Simulation summary

cubic Sc6In2BO (No. 225)
functional: DFT (r2SCAN)
plasma energy ħω_p: 2.18 eV
rms electron group velocity at E_F: 2.85 ×10⁵ m/s
figure of merit ρ_0λ: 30.3 ×10⁻¹⁶ Ω m²

tetragonal Er5Au2Bi (No. 140)
functional: DFT (r2SCAN)
plasma energy ħω_p: 2.18 eV
rms electron group velocity at E_F: 2.42 ×10⁵ m/s
figure of merit ρ_0λ: 27.5 ×10⁻¹⁶ Ω m²
minimum plasma energy ħω_p: 1.95 eV
maximum plasma frequency: 2.58 eV
ρλ product along the best axis: 21.5 ×10⁻¹⁶ Ω m²

orthorhombic TiBi2 (No. 70)
functional: DFT (r2SCAN)
plasma energy ħω_p: 2.19 eV
rms electron group velocity at E_F: 3.33 ×10⁵ m/s
figure of merit ρ_0λ: 36.8 ×10⁻¹⁶ Ω m²
minimum plasma energy ħω_p: 2.11 eV
maximum plasma frequency: 2.27 eV
ρλ product along the best axis: 34.6 ×10⁻¹⁶ Ω m²

orthorhombic CePt4P2 (No. 62)
functional: DFT (r2SCAN)
plasma energy ħω_p: 2.69 eV
rms electron group velocity at E_F: 3.17 ×10⁵ m/s
figure of merit ρ_0λ: 24.3 ×10⁻¹⁶ Ω m²
minimum plasma energy ħω_p: 1.23 eV
maximum plasma frequency: 3.60 eV
ρλ product along the best axis: 13.6 ×10⁻¹⁶ Ω m²

orthorhombic Sc2IrGa6 (No. 65)
functional: DFT (r2SCAN)
plasma energy ħω_p: 3.85 eV
rms electron group velocity at E_F: 5.62 ×10⁵ m/s
figure of merit ρ_0λ: 19.7 ×10⁻¹⁶ Ω m²
minimum plasma energy ħω_p: 3.18 eV
maximum plasma frequency: 4.60 eV
ρλ product along the best axis: 13.8 ×10⁻¹⁶ Ω m²

orthorhombic BaNiCrS3 (No. 63)
functional: DFT (r2SCAN)
plasma energy ħω_p: 1.38 eV
rms electron group velocity at E_F: 1.94 ×10⁵ m/s
figure of merit ρ_0λ: 54.9 ×10⁻¹⁶ Ω m²
minimum plasma energy ħω_p: 0.66 eV
maximum plasma frequency: 1.88 eV
ρλ product along the best axis: 33.2 ×10⁻¹⁶ Ω m²

tetragonal YSc2InC (No. 123)
functional: DFT (r2SCAN)
plasma energy ħω_p: 0.73 eV
rms electron group velocity at E_F: 2.38 ×10⁵ m/s
figure of merit ρ_0λ: 234 ×10⁻¹⁶ Ω m²
minimum plasma energy ħω_p: 0.51 eV
maximum plasma frequency: 0.82 eV
ρλ product along the best axis: 187 ×10⁻¹⁶ Ω m²

orthorhombic Pd3Cu2Ag3 (No. 71)
functional: DFT (r2SCAN)
plasma energy ħω_p: 5.73 eV
rms electron group velocity at E_F: 9.02 ×10⁵ m/s
figure of merit ρ_0λ: 14.1 ×10⁻¹⁶ Ω m²
minimum plasma energy ħω_p: 5.07 eV
maximum plasma frequency: 6.35 eV
ρλ product along the best axis: 11.7 ×10⁻¹⁶ Ω m²

hexagonal CaCu5 (No. 191)
functional: DFT (r2SCAN)
plasma energy ħω_p: 6.50 eV
rms electron group velocity at E_F: 8.05 ×10⁵ m/s
figure of merit ρ_0λ: 9.93 ×10⁻¹⁶ Ω m²
minimum plasma energy ħω_p: 5.61 eV
maximum plasma frequency: 7.98 eV
ρλ product along the best axis: 6.96 ×10⁻¹⁶ Ω m²

Lu3Ir3Ga8 (Immm)
functional: DFT (r2SCAN)
plasma energy ħω_p: 3.13 eV
rms electron group velocity at E_F: 3.93 ×10⁵ m/s
figure of merit ρ_0λ: 21.6 ×10⁻¹⁶ Ω m²
minimum plasma energy ħω_p: 2.38 eV
maximum plasma frequency: 3.54 eV
ρλ product along the best axis: 16.5 ×10⁻¹⁶ Ω m²

Sr2MgZn6 (P-3m1)
functional: DFT (r2SCAN)
plasma energy ħω_p: 5.03 eV
rms electron group velocity at E_F: 6.52 ×10⁵ m/s
figure of merit ρ_0λ: 13.9 ×10⁻¹⁶ Ω m²
minimum plasma energy ħω_p: 4.44 eV
maximum plasma frequency: 5.30 eV
ρλ product along the best axis: 13.0 ×10⁻¹⁶ Ω m²

monoclinic Ta2Sb5S12 (No. 12)
functional: r²SCAN+rVV10
plasma energy ħω_p: 1.80 eV
rms electron group velocity at E_F: 3.99 ×10⁵ m/s
figure of merit ρ_0λ: 65.2 ×10⁻¹⁶ Ω m²
minimum plasma energy ħω_p: 0.69 eV
maximum plasma frequency: 2.73 eV
ρλ product along the best axis: 30.6 ×10⁻¹⁶ Ω m²

rhombohedral Ca3MnNb3N8 (No. 166)
functional: DFT (r2SCAN)
plasma energy ħω_p: 2.66 eV
rms electron group velocity at E_F: 4.47 ×10⁵ m/s
figure of merit ρ_0λ: 32.1 ×10⁻¹⁶ Ω m²
minimum plasma energy ħω_p: 1.86 eV
maximum plasma frequency: 2.98 eV
ρλ product along the best axis: 26.1 ×10⁻¹⁶ Ω m²

monoclinic Ag6Au2Ga (No. 12)
functional: DFT (r2SCAN)
plasma energy ħω_p: 7.05 eV
rms electron group velocity at E_F: 11.4 ×10⁵ m/s
figure of merit ρ_0λ: 11.8 ×10⁻¹⁶ Ω m²
minimum plasma energy ħω_p: 6.71 eV
maximum plasma frequency: 7.37 eV
ρλ product along the best axis: 10.1 ×10⁻¹⁶ Ω m²

hexagonal Sc3Zr (No. 187)
functional: DFT (r2SCAN)
plasma energy ħω_p: 2.92 eV
rms electron group velocity at E_F: 2.98 ×10⁵ m/s
figure of merit ρ_0λ: 17.9 ×10⁻¹⁶ Ω m²
minimum plasma energy ħω_p: 2.52 eV
maximum plasma frequency: 3.10 eV
ρλ product along the best axis: 15.6 ×10⁻¹⁶ Ω m²

orthorhombic CaLa2Zn4Si4 (No. 71)
functional: DFT (r2SCAN)
plasma energy ħω_p: 2.50 eV
rms electron group velocity at E_F: 3.41 ×10⁵ m/s
figure of merit ρ_0λ: 29.8 ×10⁻¹⁶ Ω m²
minimum plasma energy ħω_p: 1.75 eV
maximum plasma frequency: 2.89 eV
ρλ product along the best axis: 22.3 ×10⁻¹⁶ Ω m²

orthorhombic Cu3SbTe4 (No. 31)
functional: r²SCAN+rVV10
plasma energy ħω_p: 1.86 eV
rms electron group velocity at E_F: 3.06 ×10⁵ m/s
figure of merit ρ_0λ: 45.4 ×10⁻¹⁶ Ω m²
minimum plasma energy ħω_p: 1.46 eV
maximum plasma frequency: 2.16 eV
ρλ product along the best axis: 33.6 ×10⁻¹⁶ Ω m²

tetragonal Ca2TiIr4Si3 (No. 115)
functional: DFT (r2SCAN)
plasma energy ħω_p: 3.22 eV
rms electron group velocity at E_F: 4.09 ×10⁵ m/s
figure of merit ρ_0λ: 19.9 ×10⁻¹⁶ Ω m²
minimum plasma energy ħω_p: 2.04 eV
maximum plasma frequency: 3.66 eV
ρλ product along the best axis: 15.3 ×10⁻¹⁶ Ω m²

rhombohedral V3Fe4 (No. 148)
functional: DFT (r2SCAN)
plasma energy ħω_p: 3.59 eV
rms electron group velocity at E_F: 3.02 ×10⁵ m/s
figure of merit ρ_0λ: 12.7 ×10⁻¹⁶ Ω m²
minimum plasma energy ħω_p: 3.45 eV
maximum plasma frequency: 3.87 eV
ρλ product along the best axis: 10.8 ×10⁻¹⁶ Ω m²

tetragonal Ba5InSi2 (No. 140)
functional: DFT (r2SCAN)
plasma energy ħω_p: 1.39 eV
rms electron group velocity at E_F: 2.44 ×10⁵ m/s
figure of merit ρ_0λ: 71.4 ×10⁻¹⁶ Ω m²
minimum plasma energy ħω_p: 0.92 eV
maximum plasma frequency: 1.58 eV
ρλ product along the best axis: 59.2 ×10⁻¹⁶ Ω m²

tetragonal Hf4MoGe3 (No. 140)
functional: DFT (r2SCAN)
plasma energy ħω_p: 2.75 eV
rms electron group velocity at E_F: 3.92 ×10⁵ m/s
figure of merit ρ_0λ: 27.7 ×10⁻¹⁶ Ω m²
minimum plasma energy ħω_p: 2.48 eV
maximum plasma frequency: 3.22 eV
ρλ product along the best axis: 20.7 ×10⁻¹⁶ Ω m²

rhombohedral Cs3Ce3SnSe8 (No. 166)
functional: r²SCAN+rVV10
plasma energy ħω_p: 1.19 eV
rms electron group velocity at E_F: 1.22 ×10⁵ m/s
figure of merit ρ_0λ: 124 ×10⁻¹⁶ Ω m²
minimum plasma energy ħω_p: 0.21 eV
maximum plasma frequency: 1.44 eV
ρλ product along the best axis: 83.7 ×10⁻¹⁶ Ω m²

tetragonal Sc2Rh5ZnB2 (No. 127)
functional: DFT (r2SCAN)
plasma energy ħω_p: 3.10 eV
rms electron group velocity at E_F: 3.28 ×10⁵ m/s
figure of merit ρ_0λ: 18.3 ×10⁻¹⁶ Ω m²
minimum plasma energy ħω_p: 2.72 eV
maximum plasma frequency: 3.74 eV
ρλ product along the best axis: 11.9 ×10⁻¹⁶ Ω m²

orthorhombic MnPtSi (No. 62)
functional: DFT (r2SCAN)
plasma energy ħω_p: 3.66 eV
rms electron group velocity at E_F: 4.36 ×10⁵ m/s
figure of merit ρ_0λ: 18.3 ×10⁻¹⁶ Ω m²
minimum plasma energy ħω_p: 3.16 eV
maximum plasma frequency: 4.09 eV
ρλ product along the best axis: 13.7 ×10⁻¹⁶ Ω m²